Q: What does DFT (r2SCAN) give for Ca2Pd4Ga3Si in P-4m2?
A: The width of hyperbolic range is 0.00 eV and the mean interband ε2 from 800 to 2500 nm is 44.

Task: estimate the r2SCAN with spin–orbit coupling result for Cs3Pb2Cl4F3 in Imm2.
Answer: valence spin splitting 15 meV, valence spin splitting coefficient α 0.27 eV Å, conduction spin splitting 220 meV and conduction spin splitting coefficient α 1.2 eV Å

Q: What does DFT (r2SCAN) give for Hf2ZrCo4Si4 in Immm?
A: The field gradient Vzz (Hf) is -7.32 ×10²¹ V/m², the field gradient's asymmetry (Hf) is 0.96, the quadrupole coupling size (Hf) is 596 MHz, the highest NQR line (Hf) is 115 MHz, the field gradient Vzz (Zr) is -2.94 ×10²¹ V/m² and the field gradient's asymmetry (Zr) is 0.00.

Q: What does MACE-MPA-0 (machine-learned potential) give for ordered SrS0.5Te0.5 in R-3m?
A: The volume is 33 Å³ per atom.

Task: estimate the r2SCAN+D3(BJ) result for a nanosheet of WReS2Se2 in Cm (2 layers).
Answer: cleavage energy 0.5 J/m²

Task: estimate the DFT (r2SCAN) result for YPdPt4Al2 in I4/mmm.
Answer: permittivity at 633 nm (ε1) 3.6 and permittivity at 633 nm (ε2) 24

Task: estimate the DFT (r2SCAN) result for Y5Ga2B8 in P4/mbm.
Answer: electrons per atom (filled shells, B 2p) 2.4 and band centre from the Fermi level (filled shells, B 2p) -4.66 eV

Q: What does DFT (PBEsol) give for ZnTa2O6 in Imm2?
A: The bulk modulus is 185 GPa.

Q: What does r2SCAN+SOC give for Y substituting for Sc (site 3 of 3) in Sc5ZrRu6 in C2/m (1 in 10)?
A: The density of states within about 0.4 eV of the Fermi level is 0.739 states/eV per atom.

Task: estimate the DFT (r2SCAN) result for crystalline V3NbN4 deposited on a-ZrO2 (remark: a learned potential made the glass).
Answer: work function of the parted electrode 3.107 eV and unrelaxed work of separation 1.917 J/m²

Q: What does DFT (r2SCAN) give for BaPt2O5 in P-6m2?
A: The density is 8.85 g/cm³, the energy above competing phases is 34 meV/atom and the cohesive energy is 4.74 eV/atom.

Task: estimate the DFT (r2SCAN) result for Na2AgIrF8 in P2/m.
Answer: electron density of states mass 17 m_e, effective density of conduction states at 300 K 1.7e+21 per cm³, distance to the next conduction band of its spin 0.00 eV, hole density of states mass 21 m_e, effective density of valence states at 300 K 2.5e+21 per cm³ and distance to the next valence band of its spin 0.09 eV